Ga$_{5}$As$_{4}$Sb in Cm, #8 by GFN1-xTB (tight binding) -> volume of the conventional unit cell 500.1 Å³, number of formula units Z 2
Pt6TeSe5 in R32 by GGA-PBE -> volume of the conventional unit cell (hexagonal axes, Z = 3) 716.9 Å³, volume per atom 19.91 Å³
Fe$_{3}$CoB$_{4}$ in C222, #21 by PET-OMat-S (machine-learned potential) -> volume of the conventional unit cell 254.1 Å³, number of atoms in the cell 32
Sc$_{2}$MoTc$_{3}$ in P6$_{3}$/mmc, #194 by r²SCAN -> volume of the conventional unit cell 205.2 Å³, number of atoms in the cell 12
LaPtBi$_{2}$ in P4/nmm, #129 by rev-vdW-DF2 -> volume of the conventional unit cell 217.3 Å³, number of formula units Z 2
In2Al2PSb2As in Cmm2 by MACE-MPA-0 (machine-learned potential) -> volume of the conventional unit cell (16 atoms) 455.9 Å³
SnGe in P6$_{3}$mc, #186 by GGA-PBEsol -> volume of the conventional unit cell 115.0 Å³, number of formula units Z 2
SrBi$_{2}$NiSe$_{5}$ in C2/m, #12 by r²SCAN -> volume of the conventional unit cell 978.1 Å³, number of formula units Z 4, volume per atom 27.17 Å³
L10-ordered MnGa by LDA -> volume of the conventional unit cell (Z = 1) 24.82 Å³, volume per atom 12.41 Å³
VFe$_{2}$BP in Cmcm, #63 by GGA-PBE -> volume of the conventional unit cell 211.4 Å³, number of atoms in the cell 20
ordered InP$_{0.5}$Sb$_{0.5}$ in P$\bar{4}$m2, #115 by PBE+D3 -> volume of the conventional unit cell (4 atoms) 120.9 Å³
SrCaPt$_{3}$Zn in R3m, #160 by HSE06 -> volume of the conventional unit cell (hexagonal axes, Z = 3) 346.9 Å³
Sr3Zr3In2C2 in P-4m2 by PET-OMat-S (machine-learned potential) -> volume of the conventional unit cell 241.2 Å³, number of atoms in the cell 10
Co$_{2}$SbSe in P$\bar{6}$m2, #187 by r2SCAN+rVV10 -> volume of the conventional unit cell (Z = 1) 66.48 Å³
TiTe in Pnma, #62 by r2SCAN+rVV10 -> volume of the conventional unit cell 175.5 Å³, number of formula units Z 4
NaNi$_{3}$O$_{6}$ in Cmcm, #63 by r2SCAN+U -> volume of the conventional unit cell (40 atoms) 460.8 Å³
In$_{2}$GeTe$_{6}$ in C2/c, #15 by r2SCAN+rVV10 -> volume of the conventional unit cell (Z = 4) 1355 Å³
CsAlSe2 in C2/c by GGA-PBEsol -> volume of the conventional unit cell 530.9 Å³, number of atoms in the cell 16
LaBi2FeO6 in R3 by GGA-PBEsol -> volume of the conventional unit cell (hexagonal axes) 440.7 Å³, number of formula units Z 3
Nb$_{4}$Mo$_{3}$Pt in Pmmm, #47 by GGA-PBEsol -> volume of the conventional unit cell 130.5 Å³, number of atoms in the cell 8
ErTaO$_{4}$ in I$\bar{4}$m2, #119 by SevenNet-l3i5 (machine-learned potential) -> volume of the conventional unit cell (12 atoms) 177.5 Å³
Hf$_{5}$Ge$_{3}$ in P6$_{3}$/mcm, #193 by r2SCAN+rVV10 -> volume of the conventional unit cell 300.5 Å³, number of atoms in the cell 16
Ba$_{5}$PS$_{3}$ in P2/m, #10 by r2SCAN+rVV10 -> volume of the conventional unit cell 677.3 Å³, number of atoms in the cell 18
UTaCN in Pnma, #62 by r²SCAN -> volume of the conventional unit cell (16 atoms) 207.8 Å³